First-principles data

Within TASK, MgPb7S8 (#12) is found to have a calculated band gap of 1.72 eV.